* CoPdPt2 [R3m]: r2SCAN meta-GGA nearest neighbours (Co–Pt) 2.60 Å, nearest neighbours (Pd–Pd) 2.73 Å
* Ba3In2SnBi6 [P-3m1, #164]: r²SCAN+rVV10 states at the Fermi level per eV per atom of its element (Ba 5d) 0.33, states at the Fermi level per eV per atom of its element (In 5s) 0.021, states at the Fermi level per eV per atom of its element (In 5p) 0.42, states at the Fermi level per eV per atom of its element (Sn 5s) 0.069, states at the Fermi level per eV per atom of its element (Sn 5p) 0.32, states at the Fermi level per eV per atom of its element (Bi 6s) 0.041
* SrPdSn3 [I4mm, #107], Ca on the Sr site, 1 out of 5: r²SCAN+SOC density of states within about 0.4 eV of the Fermi level 0.297 states/eV per atom
* K3Co4As4 [I-43m, #217]: r2SCAN meta-GGA density 5.11 g/cm³, energy above competing phases 194 meV/atom, cohesive energy 3.19 eV/atom, states at Fermi level 0.56 per eV per atom
* LaMgGa [Pnma, #62]: r2SCAN meta-GGA electrons per atom (filled shells, La 5d) 2.6, band centre from the Fermi level (filled shells, La 5d) -1.71 eV, electrons per atom (filled shells, La 4f) 0.1, band centre from the Fermi level (filled shells, La 4f) -0.92 eV, electrons per atom (filled shells, Ga 4s) 1.3, band centre from the Fermi level (filled shells, Ga 4s) -5.75 eV
* CoF2 (100)/Ca3WO6 (010) junction: r²SCAN+rVV10 work of separation 1.76 J/m², shortest distance across 1.90 Å, interface dipole 0.88 eV
* Ge4TeSe3 [R3m, #160]: r²SCAN+rVV10 shifted to the HSE06 gap calculated onset above band gap 0.12 eV, onset of direct absorption at 10 per μm 1.10 eV, direct absorption at 589 nm 71 per μm, efficiency of an ideal solar cell 0.5 μm thick by direct absorption 7.5 %
* Rb2RaTa2O7 [I4/mmm, #139]: r2SCAN meta-GGA calculated band gap 2.50 eV
* La2Cu4InGa3 [P-4m2, #115]: r2SCAN meta-GGA volume 19.1 Å³/atom
* RuSe2 [C2/m]: r²SCAN+D3(BJ) formation energy -0.40 eV/atom [experimental value: RuSe2 (Pa-3): formation enthalpy = -38.6 kcal/mol (298 K)]
* Cs2LaGaCl6 [Fm-3m]: r²SCAN+rVV10 distance to the next valence band 2.23 eV
* SrSbO2Br [P21/m, #11]: MACE-MPA-0 (machine-learned potential) volume 22.9 Å³/atom
* Ca2Pt2Au [C2/c]: r2SCAN meta-GGA mean interband ε2 from 800 to 2500 nm 27
* PrPt [Cmcm, #63]: r2SCAN meta-GGA permittivity at 633 nm (ε1) 7.8, permittivity at 633 nm (ε2) 14
* Cu2ZnSnS4 [Pmn21, #31], CB electrons: HSE06 with spin–orbit coupling highest power factor over relaxation time (300 K) 1.7 ×10¹⁰ W/(m K² s), highest power factor over relaxation time (600 K) 5.6 ×10¹⁰ W/(m K² s), highest power factor over relaxation time (900 K) 14 ×10¹⁰ W/(m K² s)
* Y3Mn2Ga9 [Immm, #71]: r2SCAN meta-GGA bulk modulus 84 GPa
* RuRh2Pt [I-4m2, #119]: DFT-LDA lowest optical phonon at the zone centre (negative if imaginary) 172.9 cm⁻¹
* MnPdPt4As [P4/mmm, #123]: r2SCAN meta-GGA magnetisation 0.49 T, spin polarisation at Fermi level 31 %
* Na2PdH2 [I4/mmm, #139], CB electrons: HSE06 with spin–orbit coupling highest power factor over relaxation time (300 K) 7.5 ×10¹⁰ W/(m K² s), highest power factor over relaxation time (600 K) 23 ×10¹⁰ W/(m K² s), highest power factor over relaxation time (900 K) 40 ×10¹⁰ W/(m K² s)
* tetragonal rutile SnO2, F on the O site next to a missing Sn atom: r2SCAN meta-GGA (remark: the host may rearrange around F_O–v_Sn(+1); F_O–v_Sn can rearrange into a lower defect; v_Sn(0) can rearrange into a lower defect; the host may rearrange around v_Sn(0); v_Sn can rearrange into a lower defect) binding energy (positive if they attract) (F_O(+1) + v_Sn(0) → F_O–v_Sn(+1)) 1.49 eV
* Fe3ZnSb8 [P2/m, #10]: r2SCAN meta-GGA resistivity times mean free path along worst axis 67.9 ×10⁻¹⁶ Ω m², spin polarisation of current 16 %
* Zr2FeIr3 [R-3m]: r2SCAN meta-GGA resistivity times mean free path along worst axis 16.8 ×10⁻¹⁶ Ω m²
* C12H5Cl2N5O7 [P-1, #2]: r²SCAN+rVV10 shifted to the HSE06 gap refractive index at 589 nm (at 62° from a) 1.68, refractive index at 589 nm (at 29° from a) 2.08, refractive index at 589 nm (at 28° from c) 2.42
* Zr0.938V0.062O2 [P21/c], random alloy: r2SCAN meta-GGA mean nearest neighbour distances (Zr–O) 2.16 Å, mean nearest neighbour distances (V–O) 2.09 Å